Calculated properties

1. BaCr2As2 (#139): r2SCAN averaged Ba self-IFC 53 N/m, averaged Cr self-IFC 119 N/m, averaged As self-IFC 121 N/m
2. SnGe3 (Pmn21): vdW-DF3-opt2 volume per atom 26 Å³ per atom
3. Ag4C4N4TeS3 (#6): PBEsol average electron effective mass 0.61 m0
4. Sr2RuNbO6 (#87): r2SCAN formation energy -2.7 eV/atom
5. AlAs–Ga0.5625Al0.4375As heterointerface on In0.1875Al0.8125As(001): HSE06+SOC conduction band offset Ec(Al0.4375Ga0.5625As) − Ec(AlAs) 0.168 eV, valence band offset Ev(AlAs) − Ev(Al0.4375Ga0.5625As) -0.341 eV, calculated energy gap of AlAs 1.874 eV, calculated energy gap of Ga0.5625Al0.4375As 1.701 eV
6. Ba3CaSn2O6 (P-3m1), holes: HSE06+SOC peak thermoelectric power factor per relaxation time at room temperature 3.6 ×10¹⁰ W/(m K² s), peak thermoelectric power factor per relaxation time at 600 K 9.2 ×10¹⁰ W/(m K² s), peak thermoelectric power factor per relaxation time at 900 K 14 ×10¹⁰ W/(m K² s)
7. orthorhombic CrVO4: r2SCAN+U energy offset ΔE to the next same-spin valence band 0.18 eV
8. VO2 (P-1): r2SCAN+U energy offset ΔE to the next same-spin valence band 0.01 eV
9. Sr2NiIrAl4 (#38): r2SCAN bare Drude plasma energy 3.86 eV, lowest bare plasma energy over all polarisations 2.65 eV, ħω of the lowest plasmon 13.38 eV, localised surface plasmon Q factor (−ε1/ε2) for 633 nm light 0.42, solar absorptance αs (opaque) 42 %, VLT (10 nm film) 45 %
10. LaZnAl2 (#62): r2SCAN imaginary part of the interband dielectric function at 3 eV 14, imaginary part of the interband dielectric function at 5 eV 9.0
11. LaPdAuGe2(001) (#129), top layer La, then Ge: r2SCAN electron work function 2.3 eV
12. K2Ca2Si2O7 (#162): r2SCAN ΔE_hull 11 meV atom⁻¹, energy of cohesion 5.65 eV/atom, volumetric mass density 3.10 g/cc
13. monoclinic ZrO2, Mg_Zr-N_O associate: HSE06 binding energy of the complex (Mg_Zr^2- + N_O^4+ -> (Mg_Zr–N_O)^2+, isolated defects minus complex) 3.08 eV, binding energy of the complex (Mg_Zr^2- + N_O^2+ -> (Mg_Zr–N_O)^0, isolated defects minus complex) 1.52 eV, binding energy of the complex (Mg_Zr^2- + N_O^- -> (Mg_Zr–N_O)^3-, isolated defects minus complex) -0.61 eV
14. Y8SbTe4Se3 (#166): r2SCAN+rVV10 density of states at the Fermi level 0.43 per eV per atom
15. Ag (#166): r2SCAN K0 104 GPa; vs measured: Ag (Fm-3m): bulk modulus 105 GPa
16. Sc2(CN2)3 (R-3c), Si on N's site: r2SCAN with HSE06 band edges (remark: further charges may be stable) trap level Et − Ev (3+/+) 2.30 eV, trap depth Ec − Et (3+/+) 2.37 eV, trap level Et − Ev (+/0) 2.63 eV, trap depth Ec − Et (+/0) 2.04 eV, trap level Et − Ev (0/-) 2.92 eV, trap depth Ec − Et (0/-) 1.75 eV
17. La2GdSb3 (#164): r2SCAN+rVV10 magnetization 0.41 T, spin polarisation at the Fermi level 23 %
18. NbO (#221), ε_[111] = -0.5%, uniaxial: HSE12s electronic DOS in a window of about ±0.2 eV centered on the Fermi energy 0.216 states/eV per atom, ΔE vs. the undeformed cell 0.364 meV atom⁻¹, uniaxial stress (+ tensile, − compressive) -1.865 GPa
19. inverse spinel MgIn2O4 (#74): r2SCAN lattice vibrational free energy at 50 K 64 meV atom⁻¹, lattice vibrational free energy at 100 K 62 meV atom⁻¹, lattice vibrational free energy at 200 K 54 meV atom⁻¹, lattice vibrational free energy at 298 K 38 meV atom⁻¹, lattice vibrational free energy at 600 K -48 meV atom⁻¹, lattice vibrational free energy at 1000 K -218 meV atom⁻¹
20. Ta2Pt (#139): PBEsol electronic DOS in a window of about ±0.2 eV centered on the Fermi energy 0.950 states/eV per atom, mean Fermi speed 3.962 10⁵ m/s
21. BaAl4S7(110) (#31), top layer Al, then S, from the bulk band edges: HSE06 surface IP 7.3 eV
22. Lu (#194): r2SCAN, Reuss's bound at 300 K K0 47 GPa; vs measured: bulk modulus 47.6 GPa (hcp, 300 K)
23. CaSc2Po4 (#10): HSE06 calculated Eg^dir 0.64 eV, calculated Eg^SOC 0.00 eV
24. FeRuIr6 (#65): HSE06 (remark: not the ground state; doubtful) polycrystalline transverse sound velocity 3.308 km s⁻¹, Debye temperature ΘD from the average sound velocity 455.5 K
25. TaVSi (#129): r2SCAN optical absorption per unit volume of a small spherical particle in water between 400 and 700 nm 11 μm²/μm³, optical absorption per unit volume of a small spherical particle in water between 700 and 1350 nm 5.4 μm²/μm³
26. Y3Zn2Al4 (#12): r2SCAN ωp 4.14 eV, square root of the mean-square Fermi velocity 5.26 ×10⁵ m/s, λ × ρ0 16.2 ×10⁻¹⁶ Ω m², lowest free-carrier plasma energy 3.86 eV, largest principal plasma frequency 4.54 eV, product of resistivity and electron mean free path along the most favourable axis 13.7 ×10⁻¹⁶ Ω m²
27. Pd3Pt12Zn (#123): r2SCAN K0 246 GPa
28. Y2ZrB6 (#191): r2SCAN majority-minus-minority spin polarisation of the current 0.00 %, minimum plasma energy ħω_p over all directions 4.61 eV, largest plasma energy ħω_p along any direction 5.04 eV, electron mean free path–resistivity product λρ_0 13.6 10⁻¹⁶ Ω m², minimum ρλ over the transport axes 12.4 10⁻¹⁶ Ω m², resistivity–mean free path product along the least favorable axis 16.7 10⁻¹⁶ Ω m²
29. Y4SiS3(100) (#139): r2SCAN electron work function 2.7 eV
30. a-In2O3-Ga2O3-ZnO-SnO2 (molar ratio 41.1:14:23.3:21.7): r2SCAN+rVV10 (remark: a learned potential made the glass) harmonic phonon specific heat at 500 K 0.455 J g⁻¹ K⁻¹, harmonic phonon specific heat at 600 K 0.469 J g⁻¹ K⁻¹
31. Zr2Cu2P3 (#12): r2SCAN volume per atom 16 Å³ per atom
32. IrTeSe2 (#1): r2SCAN K0 54 GPa